tetragonal Ti₂MnFePt₂Al₂ [P4̄m2] by r²SCAN → shear modulus 103 GPa, Young's modulus 263 GPa, Poisson ratio 0.28, density 9.85 g/cm³, hydrostatic bulk modulus 197 GPa, universal anisotropy index 0.14
orthorhombic Y₃RuGa [Fmmm] by r²SCAN → shear modulus 22.6 GPa, Young's modulus 60.8 GPa, Poisson ratio 0.35, density 6.10 g/cm³, hydrostatic bulk modulus 65.9 GPa, universal anisotropy index 3.4
Y2HgS4 [I-4m2] by r2SCAN+rVV10 → shear modulus 25 GPa, Young's modulus 68 GPa
YPdSn [P-62m] by r²SCAN → shear modulus 38.9 GPa, Young's modulus 103 GPa, Poisson ratio 0.32, density 7.90 g/cm³, hydrostatic bulk modulus 97.2 GPa, universal anisotropy index 0.38